DFT results

D011 NiAl3, Zn dopant on a Ni site, 1 of 8 replaced; MS1 (remark: doubtful); average DOS within approximately ±0.4 eV of the Fermi level 0.274 states/eV per atom
Ir3PtCu4 (C2/m), Ag dopant on an Ir site (next to 8 Cu, 2 Ir and 2 Pt), 8.33% Ag doping; r2SCAN; average DOS within approximately ±0.4 eV of the Fermi level 0.967 states/eV per atom
VWS2Se2 (P-3m1); r2SCAN+D3(BJ)-ATM; average DOS within approximately ±0.4 eV of the Fermi level 0.188 states/eV per atom; spin polarization near EF -42.90 %; largest on-site spin moment 0.972 μB
MnRhCoAl (F-43m); HSE06; average DOS within approximately ±0.4 eV of the Fermi level 0.413 states/eV per atom; spin polarization near EF -44.36 %; largest on-site spin moment 3.847 μB
Au3CuIn (P3m1); HSE12s; average DOS within approximately ±0.4 eV of the Fermi level 0.278 states/eV per atom
Ti4NbCN4 (R3m), neutral vacant Ti site (site 3 of 4), 40 atoms per supercell; PBEsol; average DOS within approximately ±0.4 eV of the Fermi level 0.354 states/eV per atom
MoB2 (P63/mmc), at the lattice parameters of CrB2; WC; average DOS within approximately ±0.4 eV of the Fermi level 0.208 states/eV per atom
Zr2Ni2P3 (P-1), Al dopant on a Ni site (site 1 of 2), 1 of 8 replaced; WC; average DOS within approximately ±0.4 eV of the Fermi level 0.417 states/eV per atom
HfZr2Ga2 (P4/mbm); WC; average DOS within approximately ±0.4 eV of the Fermi level 1.039 states/eV per atom
ZrB2C (R-3m); r2SCAN; average DOS within approximately ±0.4 eV of the Fermi level 0.291 states/eV per atom; GH 119.4 GPa; Hill-averaged Young's modulus 301.1 GPa; elastic stiffness constant C11 527.3 GPa; elastic stiffness constant C12 134.3 GPa; elastic stiffness constant C13 64.68 GPa
Hf4Co7Ge3Si3 (R3m), neutral Co-on-Ge antisite, 34-atom cell; r2SCAN (remark: doubtful: the cells may be in different spin or electronic states, so their differences needn't come from the stated change); average DOS within approximately ±0.4 eV of the Fermi level 0.273 states/eV per atom
TiPdAu (Cmme), (2,2) superlattice; optPBE-vdW; average DOS within approximately ±0.4 eV of the Fermi level 0.579 states/eV per atom
In8NAs4Sb3 (R3m); PBEsol; average DOS within approximately ±0.4 eV of the Fermi level 0.110 states/eV per atom
Ta2V2WRu (P4mm); LDA (VWN); average DOS within approximately ±0.4 eV of the Fermi level 0.697 states/eV per atom
IrCo2Al3 (P4/mmm); HSE03; average DOS within approximately ±0.4 eV of the Fermi level 0.305 states/eV per atom; spin polarization near EF -3.83 %; largest on-site spin moment 0.972 μB
Fe4Pt6CoNi (P4/mmm), under 4 GPa pressure; r2SCAN; average DOS within approximately ±0.4 eV of the Fermi level 0.723 states/eV per atom; spin polarization near EF -57.71 %; largest on-site spin moment 3.253 μB
V4In2CN (P-3m1), O dopant on a C site, 1 of 4 replaced; LDA; average DOS within approximately ±0.4 eV of the Fermi level 0.830 states/eV per atom
Y6Sb5Se (C2/m), Si dopant on a Sb site (site 2 of 3), 1 of 15 replaced; r2SCAN; average DOS within approximately ±0.4 eV of the Fermi level 0.173 states/eV per atom
Zr3PdPt2Zn3In3 (Imm2); r2SCAN; average DOS within approximately ±0.4 eV of the Fermi level 0.346 states/eV per atom; maximum zone-centre vibrational frequency of the computational cell 203.9 cm-1; enthalpy of mixing ΔH_mix from the F-43m end members ZrPtZnIn and ZrPdZnIn -1.550 meV/atom
NbVNi4 (Cmmm); SG4; average DOS within approximately ±0.4 eV of the Fermi level 0.749 states/eV per atom
TaNbC2 (R-3m); optB88-vdW; average DOS within approximately ±0.4 eV of the Fermi level 0.347 states/eV per atom
LuCu6O8 (Fm-3m); SCAN; average DOS within approximately ±0.4 eV of the Fermi level 0.428 states/eV per atom
Ti2C (P-3m1), neutral Ti interstitial, 27-atom cell; PBEsol; average DOS within approximately ±0.4 eV of the Fermi level 0.886 states/eV per atom
NiWSe4 (P2/c); AM05; average DOS within approximately ±0.4 eV of the Fermi level 0.659 states/eV per atom